Simulation summary

Li2Ba2US5 (space group C2/m) by DFT (r2SCAN) → energy above the convex hull 0.0 meV/atom, E_coh per atom 4.79 eV atom⁻¹, ρ_calc 4.63 g/cm³, E_form (SOC) -2.042 eV atom⁻¹
CeCmV2O8 (space group I-4m2) by r²SCAN+U shifted to the HSE06 gap → refractive index in the long-wavelength limit 2.06, ion-clamped dielectric constant 4.24, RI at 589 nm 2.11, long-wavelength refractive-index anisotropy 0.217, birefringence at 589 nm 0.191, E_onset (direct absorption, α = 1/μm) 1.87 eV
silver fluoborate (space group Pnma), free holes by r²SCAN with spin–orbit coupling (remark: The holes are so heavy that they may hop rather than move in bands, which the calculation assumes) → S (600 K, doping 1e+18 cm⁻³) 882 μV/K, S (600 K, doping 1e+19 cm⁻³) 683 μV/K, S (600 K, doping 1e+20 cm⁻³) 485 μV/K, S (600 K, doping 1e+21 cm⁻³) 286 μV/K
TaNi4Cu (space group F-43m) by DFT (r2SCAN) → DOS(E_F) 0.62 per eV per atom
Mg4ZrAg (space group P4/mmm) by DFT (PBEsol) → ρ_0λ within the basal plane 11.09 10⁻¹⁶ Ω m², product of resistivity and electron mean free path along the c direction 39.95 10⁻¹⁶ Ω m², polycrystalline Poisson's ratio ν (Hill average) 0.246, aggregate compressional wave velocity V_P 5.034 km/s, transverse wave speed c_T in a polycrystalline solid 2.921 km/s, elastic-constant Debye temperature T_D 353.4 K
Au5Zn2 (space group C2/c), (001) surface, 11.0 Å film by r²SCAN+D3(BJ)-ATM → electronic density of states near the Fermi level (within about 0.2 eV) 0.277 states/eV per atom
La3PI3 (space group I4_132) by r²SCAN+rVV10 → La 5d orbital occupancy per atom 2.2, E_F-referenced center of mass of the occupied La 5d partial DOS -2.87 eV, La 4f orbital occupancy per atom 0.2, E_F-referenced center of mass of the occupied La 4f partial DOS -2.52 eV, P 3p orbital occupancy per atom 3.6, E_F-referenced center of mass of the occupied P 3p partial DOS -3.01 eV
Ba2NCl (space group R3m) by r²SCAN+rVV10 → mean atomic volume 26.9 Å³/atom
tetragonal ZnSnP2(101)/tetragonal MgSiAs2(101), lattice match 2 by r²SCAN+rVV10 (remark: not checked against measurements) → E_v(ZnSnP2) - E_v(MgSiAs2) 0.22 eV, E_c(ZnSnP2) - E_c(MgSiAs2) 0.07 eV
zinc-blende SiGe (space group F-43m), P on Si's site next to a vacancy of Si, an ordered alloy by DFT (r2SCAN) (remark: P_Si–v_Si(-1) can rearrange into a lower defect; P_Si–v_Si(-2) can rearrange into a lower defect; P_Si–v_Si can rearrange into a lower defect) → ε(1−/2−) − E_v 0.64 eV
ordered CaAuAs0.5Sb0.5 (space group P3m1) by PBEsol+D3 → mean atomic volume 22.0 Å³/atom
BaSr4Fe5O15 (space group Cmmm) by r²SCAN+U → magnetic moment 0.80 μB per atom
α-NaTiO(PO4), evaluated at temperature T = 300 K by DFT (r2SCAN) → median heat-carrier MFP 3.6 nm, median v_g (heat carriers) 3.3 km/s, median heat-carrier lifetime 1.1 ps
DyAl2Ge2 (space group P-3m1), (10-12) surface by DFT (r2SCAN) → γ_surf 0.73 J m-2
9R-barium manganese trioxide by GW (G₀W₀@r²SCAN) → calculated energy gap 3.51 eV
amorphous GeO2, Gd on Ge's site, mean over sites by DFT (r2SCAN) (remark: the same calculation in HSE06 failed its lab check; a learned potential made the glass) → ε(0/1−) − E_v 1.36 eV
cubic Ir(110)/orthorhombic P(010) stack by r²SCAN+rVV10 (remark: this method failed a lab check: work of separation) → work of interfacial separation 3.80 J m-2
Ca2YNi9 (space group R-3m) by r²SCAN with spin–orbit coupling → spin-only saturation magnetization μ₀M_s 0.17 T
HfV2B6 (space group P6/mmm) by hybrid DFT (HSE06) → lowest zone-centre optic mode frequency (negative when imaginary) 244.0 cm⁻¹
TbY2AuZn2 (space group P-3m1) by DFT (PBEsol) → cell parameter a 4.999 Å, lattice constant c 6.115 Å, ρ_calc 8.337 g/cm³, mean NN distance 2.995 Å
Zr7As2P2 (space group Imm2) by DFT (r2SCAN) → unscreened Drude plasma energy 2.40 eV, minimum unscreened ħω_p over polarizations 1.70 eV, lowest plasmon excitation energy 18.25 eV, solar-weighted absorptance of an optically thick sample 48 %, visible transmittance T_vis at a film thickness of 10 nm 30 %, bandwidth of hyperbolic dispersion 0.00 eV
K2TlCdCl5 (space group Immm) by r²SCAN+rVV10 → mean atomic volume 29.8 Å³/atom
Sr7Sn3N2 (space group Cmmm) by DFT (r2SCAN) → elastic modulus c11 87.0 GPa, elastic modulus c12 20.6 GPa, elastic modulus c13 19.8 GPa, elastic modulus c22 66.4 GPa, elastic modulus c23 23.2 GPa, elastic modulus c33 88.8 GPa
Ti3Mo (space group Immm) by DFT (r2SCAN) → shear modulus G 53 GPa, Young's modulus 141 GPa
C18H14O2S2 (space group P-1) by HSE06+D3(BJ) (remark: doubtful: it includes the strain energy of another functional's geometry) → formation energy from the elements -0.05 eV atom⁻¹
Bi3InSn2Se8 (space group C2/m), Zr_{In} defect, under the most favorable growth conditions for the defect by r²SCAN+rVV10 with HSE06 band edges → midgap formation energy 0.00 eV
NH4FeMo2O8 (space group Pnma) by r²SCAN+U → energy above the convex hull 44 meV/atom, ρ_calc 3.56 g/cm³
ordered Ga0.6Al0.4P0.2Sb0.8 (space group R3m), (11-20) surface plane, t_film = 6.4 Å by AM05 → calculated energy gap 0.16 eV
ordered Hf0.25Zr0.75Al2 (space group R3m) by DFT (r2SCAN) → incompressibility 123 GPa
Zr4Cu2In5 (space group P2/m) by DFT (r2SCAN) → imaginary part of the interband dielectric function at 3 eV 15, imaginary part of the interband dielectric function at 5 eV 12
AuGeTaO5 (space group C2/c) by v2-sregTM → electron effective mass m* 0.56 m₀
Sc2MnRu3 (space group P6_3/mmc) by r²SCAN with spin–orbit coupling → magnetocrystalline anisotropy K 0.87 MJ/m³, magnetocrystalline anisotropy (MCA) 0.52 meV per magnetic atom